Within DFT-r2SCAN, orthorhombic VPaO₅ (space group Pma2) is found to have an energy cost of O₂ loss of 3.80 eV per molecule and a mass loss as O₂ in the first decomposition step of 1.5 %.